DFT (PBEsol) predicts that Zr₂CO [#166] has a unit cell volume (hexagonal axes) of 148.2 Å³ and a number of atoms in the cell of 12. DFT (PBEsol) gives LaNi₂Pb [#51] a unit cell volume of 157.6 Å³ and a number of atoms in the cell of 8. DFT (r2SCAN) predicts that Mg₅Pd₄Pt [#123] has a unit cell volume (Z = 1) of 156.4 Å³ and a volume per atom of 15.64 Å³. DFT (r2SCAN) gives AgMnS₂ [#194] (remark: doubtful: it relaxed to a cell whose proportions differ from the given one's by over 8%) a unit cell volume (Z = 2) of 161.9 Å³ and a volume per atom of 20.24 Å³. DFT (r2SCAN) gives Na2MgSn [P63/mmc] a unit cell volume of 220.6 Å³ and a number of atoms in the cell of 8. PET-OMAD-S (machine-learned potential) predicts that VRh₃ [#221] has a unit cell volume of 52.86 Å³ and a number of atoms in the cell of 4. DFT (r2SCAN) predicts that PdPtSi [Pnma] has a unit cell volume of 174.1 Å³ and a number of formula units Z of 4. DFT (r2SCAN) gives Hg4Zn4Se7Te [P3m1] a unit cell volume of 428.2 Å³ and a number of formula units Z of 1. DFT (PBEsol) gives beta-CoGa a unit cell volume (2 atoms) of 22.90 Å³. DFT (PBE) predicts that InGa₃As₂Sb₂ [#8] has a unit cell volume of 456.7 Å³ and a number of formula units Z of 2. DFT (r2SCAN) gives Mg₂ZnHgTe₄ [#6] a unit cell volume of 262.1 Å³, a number of formula units Z of 1 and a volume per atom of 32.76 Å³. DFT (PBEsol) predicts that Ag₄TeSe₃S₂ [#8] has a unit cell volume of 398.0 Å³, a number of formula units Z of 2 and a volume per atom of 19.90 Å³. DFT (r2SCAN) gives Cu₂InSe₃ [#9] a unit cell volume (Z = 4) of 551.5 Å³. DFT (PBEsol) gives Y2PdNiAl4 [Amm2] a unit cell volume of 288.6 Å³, a number of formula units Z of 2 and a volume per atom of 18.03 Å³. GFN1-xTB (tight binding) gives GeSi9 [I-4] a unit cell volume of 444.5 Å³ and a number of formula units Z of 2. DFT (r2SCAN) predicts that CaRh₂Si [#62] has a unit cell volume (Z = 4) of 265.0 Å³.